crystal; symmetry; functional; result
triclinic Re7TaTe8Se8Cl32; P1, #1; HSE06+D3; "unit cell volume (56 atoms) 1501 Å³; volume per atom 26.81 Å³"
orthorhombic AlAuCa; Pnma, #62; PBEsol; unit cell volume (Z = 4) 250.1 Å³
tetragonal TiHf2O6; P42/mnm, #136; r2SCAN; unit cell volume (18 atoms) 212.6 Å³
Ge5Sb3; Pm-3m; vdW-DF; unit cell volume (Z = 1) 208.7 Å³
monoclinic TaHfSe4; C2/m, #12; r²SCAN+D3(BJ); unit cell volume (12 atoms) 282.6 Å³
rhombohedral SnZrMg2O6; R3, #146; AM05; "unit cell volume (hexagonal axes) 346.8 Å³; number of atoms in the cell 30"
rhombohedral ZnPtPd2Sc4; R-3m, #166; r2SCAN; "unit cell volume (hexagonal axes) 431.5 Å³; number of atoms in the cell 24"
Al3B2P5O20; C2; r2SCAN; unit cell volume (60 atoms) 780.0 Å³
orthorhombic MoTm2SbO8; Cmmm, #65; r²SCAN+U; unit cell volume (Z = 2) 305.8 Å³
In2Se; P-3m1; WC; unit cell volume (Z = 1) 81.55 Å³
tetragonal Cd5Cu; P4/mmm, #123; r2SCAN; "unit cell volume (Z = 1) 118.5 Å³; volume per atom 19.75 Å³"
tetragonal Al2CuPd6; P42/mnm, #136; r2SCAN; "unit cell volume 254.5 Å³; number of atoms in the cell 18"
monoclinic AlGa2InP4; Cm, #8; PBEsol; "unit cell volume 342.9 Å³; number of atoms in the cell 16"
MgMnO3; Pm-3m; r2SCAN; unit cell volume (Z = 1) 49.82 Å³
rhombohedral Ga; R-3m, #166; HSE12s; "unit cell volume (hexagonal axes) 165.9 Å³; number of atoms in the cell 9"
orthorhombic AlTl2Cl9; C2221, #20; r2SCAN; "unit cell volume 1519 Å³; number of formula units Z 4"
tetragonal FeCuS2; I-42d, #122; PBE; "unit cell volume (16 atoms) 287.4 Å³; volume per atom 17.96 Å³"
trigonal AlGaInP3; P3m1, #156; PBE; "unit cell volume 137.7 Å³; number of atoms in the cell 6"
monoclinic CO2; C2/c, #15; PET-OMAD-S+D3(BJ) (machine-learned potential); "unit cell volume 183.0 Å³; number of formula units Z 8"
monoclinic AlAuAg7GeSb; Cm, #8; HSE12s; "unit cell volume (22 atoms) 400.9 Å³; volume per atom 18.22 Å³"
PdCrO2; R-3m; r2SCAN; "unit cell volume (hexagonal axes) 133.9 Å³; number of formula units Z 3"
orthorhombic Sr2K2STe2; Immm, #71; PBEsol; "unit cell volume 494.2 Å³; number of atoms in the cell 14"
tetragonal Au4Ti; I4/m, #87; PET-OMAD-S (machine-learned potential); "unit cell volume (Z = 2) 164.6 Å³; volume per atom 16.46 Å³"
monoclinic Pd2Ca3BaO6; C2, #5; MACE-MPA-0 (machine-learned potential); "unit cell volume 360.2 Å³; number of formula units Z 2"
TiCu2; Cmcm; PET-OMat-S (machine-learned potential); "unit cell volume (12 atoms) 161.1 Å³; volume per atom 13.43 Å³"
triclinic CaCdMn11Al7Si11O48As; P1, #1; r²SCAN+U; unit cell volume (80 atoms) 808.8 Å³
cubic InFeLa3; Pm-3m, #221; PET-OMat-S (machine-learned potential); "unit cell volume 148.8 Å³; number of formula units Z 1"
tetragonal Al6AuLa; P4/mmm, #123; r2SCAN; unit cell volume (8 atoms) 160.1 Å³
rhombohedral RbClO3; R3m, #160; revTPSS; "unit cell volume (hexagonal axes, Z = 3) 291.8 Å³; volume per atom 19.45 Å³"
orthorhombic InCu5U; Pnma, #62; r2SCAN; unit cell volume (28 atoms) 432.6 Å³
rhombohedral ZnCdO2; R3m, #160; r2SCAN; "unit cell volume (hexagonal axes) 333.3 Å³; number of formula units Z 6"
hexagonal Ag2Sr2PSb; P-6m2, #187; PBEsol; "unit cell volume 150.6 Å³; number of formula units Z 1"